{"compound": "MnSn2O6", "space_group": "P42/mnm", "system": "600 K", "method": "r2SCAN+U", "frequency at which the normalised accumulated lattice thermal conductivity for 100 nm crystallites reaches 50% [cm^-1]": 110, "frequency at which the normalised accumulated lattice thermal conductivity for 100 nm crystallites reaches 90% [cm^-1]": 258}
{"compound": "Sr2RhIr3", "space_group": "R-3m", "method": "r²SCAN", "Ir–Ir nearest-neighbor distance [angstrom]": 2.69, "first-neighbor distance r(Rh–Ir) [angstrom]": 2.75, "first-neighbor distance r(Sr–Rh) [angstrom]": 3.16}
{"compound": "epsilon-Cu3Sn", "space_group": "Pmmn", "system": "dilute Mn solute", "method": "r²SCAN", "remark": "it replaces Sn; with a chemical potential of 0.0 eV for the replaced atom", "solution energy E_sol (elemental solute reference) [eV]": 0.00}
{"compound": "PdUSe3", "space_group": "Pnma", "method": "r²SCAN", "elastic stiffness constant C44 [GPa]": 31.1, "elastic stiffness constant C55 [GPa]": 38.7, "elastic stiffness constant C66 [GPa]": 31.4}
{"compound": "Fe2WGa", "space_group": "Fm-3m", "method": "r²SCAN", "DOS at EF [per eV per atom]": 0.40}
{"compound": "SrCuNb2O6F", "space_group": "I-4m2", "method": "r²SCAN", "VB1–VB2 splitting [eV]": 0.30}
{"compound": "K2ZrOsO6", "space_group": "Fm-3m", "method": "HSE06", "theoretical Eg [eV]": 0.1}
{"compound": "CH8AsN3O4", "space_group": "P21/c", "method": "r2SCAN+rVV10", "formation enthalpy [eV atom⁻¹]": -0.7}
{"compound": "Y8C3O", "space_group": "R-3m", "method": "r²SCAN", "ρa(300 K) [uOhm cm]": 35, "resistivity ρc at room temperature [uOhm cm]": 130}
{"compound": "Na2MgZr2Se6", "space_group": "C2/m", "method": "r2SCAN+rVV10", "avg. Bader vol. (Na) [Å³]": 9.4, "avg. Bader vol. (Mg) [Å³]": 6.0, "avg. Bader vol. (Zr) [Å³]": 13.3, "avg. Bader vol. (Se) [Å³]": 36.1}
{"compound": "CaPdTeO6", "space_group": "P-31c", "system": "holes", "method": "HSE06 + SOC", "remark": "The holes are so heavy that they may hop rather than move in bands, which the calculation assumes", "S at carrier concentration 1e+18 cm⁻³ and T = 900 K [μV K⁻¹]": 858, "S at carrier concentration 1e+19 cm⁻³ and T = 900 K [μV K⁻¹]": 659, "S at carrier concentration 1e+20 cm⁻³ and T = 900 K [μV K⁻¹]": 461, "S at carrier concentration 1e+21 cm⁻³ and T = 900 K [μV K⁻¹]": 263}
{"compound": "InGaNAs", "space_group": "Pmc21", "method": "PBEsol", "bulk elastic modulus [GPa]": 96}
{"compound": "AsFI2", "space_group": "Cm", "method": "LDA", "remark": "doubtful", "effective mass of electrons [mₑ]": 0.29}
{"compound": "V2MoGe2", "space_group": "P4/mbm", "method": "PBEsol", "DOS near EF (about ±0.4 eV) [states/eV per atom]": 0.912, "shear modulus (VRH average) [GPa]": 91.66, "modulus of elasticity (Hill average) [GPa]": 237.8, "elastic stiffness c11 [GPa]": 312.7, "elastic stiffness c12 [GPa]": 179.4, "elastic stiffness c13 [GPa]": 138.2}
{"compound": "La3Ag4Si4", "space_group": "Immm", "method": "r²SCAN", "bulk elastic modulus [GPa]": 87}
{"compound": "trigonal Sm2O2Se(01-11) with a cubic InSb(110) overlayer", "method": "r2SCAN+rVV10", "separation work [J/m²]": 0.342, "shortest interatomic distance across the interface [angstrom]": 2.29, "interfacial dipole shift [eV]": 0.796}
{"compound": "CuAu-ordered copper indium sulfide", "method": "LDA", "bulk elastic modulus [GPa]": 84, "measured": "CuInS2 (chalcopyrite, I-42d): bulk modulus = 71.1 GPa"}
{"compound": "zinc-blende GaP", "space_group": "F-43m", "system": "interstitial P, in the growth that favours it most", "method": "r2SCAN with HSE06 band edges", "energy of defect formation with the Fermi level at the gap centre [eV]": 3.88}
{"compound": "NaTmS2", "space_group": "R-3m", "method": "r²SCAN", "elastic stiffness constant C11 [GPa]": 122, "elastic stiffness constant C12 [GPa]": 29.9, "elastic stiffness constant C13 [GPa]": 25.2, "elastic stiffness constant C33 [GPa]": 76.8, "elastic stiffness constant C44 [GPa]": 29.4, "elastic stiffness constant C14 [GPa]": 5.4}
{"compound": "BiCrSnO6", "space_group": "P42nm", "system": "600 K", "method": "r2SCAN+U", "cutoff frequency for 50% of the phonon heat transport [cm^-1]": 68, "cutoff frequency for 90% of the phonon heat transport [cm^-1]": 174}
{"compound": "KNa2P", "space_group": "Pmmn", "system": "-0.75% (001) biaxial strain", "method": "HSE06", "softest optical mode frequency at q = 0 (negative if unstable) [cm^-1]": 51.33}
{"compound": "Rb4AsH", "space_group": "C2/c", "method": "r2SCAN+rVV10", "me* at 5° from c [mₑ]": 0.41, "conduction-band effective mass along b [mₑ]": 0.79, "electron mass in a direction 5° away from the perpendicular to the b–c plane [mₑ]": 2.8}
{"compound": "Ba6Sr2Ca", "space_group": "P21/m", "method": "r²SCAN", "Ba–Ba nearest-neighbor distance [angstrom]": 4.34, "first-neighbor distance r(Sr–Ca) [angstrom]": 4.34, "first-neighbor distance r(Ba–Ca) [angstrom]": 4.36, "first-neighbor distance r(Ba–Sr) [angstrom]": 4.38}
{"compound": "C9H11N3O4", "space_group": "P21", "method": "r2SCAN+rVV10", "a-axis electron effective mass [mₑ]": 3.1, "conduction-band effective mass along b [mₑ]": 17, "effective mass of electrons along the ab-plane normal [mₑ]": 43}